Ti2Ge3Si (Amm2)
functional: r²SCAN
formation energy: -0.43 eV per atom